DFT results

Calculations on SnMgAs2 (Cm) with GGA-PBEsol (remark: doubtful: it relaxed to a cell whose proportions differ from the given one's by over 8%) yield a cell volume of 220.6 Å³, a number of formula units Z of 2 and a volume per atom of 27.58 Å³.

Calculations on NiB (P42/nmc) with r²SCAN yield a unit cell volume (Z = 8) of 126.6 Å³.

Calculations on LuKO2 (R-3m) with SCAN yield a cell volume (hexagonal axes) of 181.5 Å³, a number of atoms in the cell of 12 and a volume per atom of 15.12 Å³.

Calculations on VSc2Te4 (C2/m) with r²SCAN yield a unit cell volume of 388.5 Å³ and a number of atoms in the cell of 14.

With GGA-PBEsol, we obtain for Pd4La3Ge4 (Immm) a cell volume of 455.0 Å³ and a number of formula units Z of 2.

With CHGNet 0.3.0 (machine-learned potential), we obtain for TiSe2 (Fd-3m) a cell volume of 1119 Å³, a number of formula units Z of 16 and a volume per atom of 23.32 Å³.

Calculations on CuCa2O3 (Immm) with MACE-MPA-0 (machine-learned potential) yield a unit-cell volume (12 atoms) of 154.9 Å³.

With r2SCANh, we obtain for BaS2 (C2/c) a volume of the unit cell of 357.1 Å³, a number of formula units Z of 4 and a volume per atom of 29.76 Å³.

With r²SCAN, we obtain for Rh6Ir2Pt (C2/m) a volume of the unit cell of 251.6 Å³ and a number of atoms in the cell of 18.

Calculations on Ga3InN2As2 (Pm) with r²SCAN yield a volume of the unit cell of 138.3 Å³ and a number of formula units Z of 1.

With r2SCAN+rVV10, we obtain for TlCuS (P4/nmm) a unit cell volume of 122.8 Å³ and a number of atoms in the cell of 6.

Calculations on Cr3Si-type Nb3Sb with PW91 yield a unit cell volume of 148.3 Å³ and a number of formula units Z of 2.